DFT results

orthorhombic K₄AuBr₃ (Cmmm) by r²SCAN+rVV10 → bulk/shear modulus ratio 2.00, longitudinal sound velocity 2.84 km s⁻¹, sound velocity v_T (shear mode) 1.56 km s⁻¹, average speed of sound 1.73 km s⁻¹, Debye temp. 158 K, minimum lattice thermal conductivity κ_min 0.31 W/mK